Task: estimate the r2SCAN+U result for wolframite-type manganese(II) molybdate(001) surface (O-terminated, with O and MnMo beneath, from the bulk band edges).
Answer: conduction band minimum below the vacuum level 5.01 eV

Q: What does r2SCAN+U give for SrCu23O24 [P-1]?
A: The site magnetic moment (max.) is 0.64 Bohr magnetons, the magnetization is 0.00 T and the energetic preference for ferromagnetism over the lowest-lying alternative ordering is -50 meV per magnetic atom.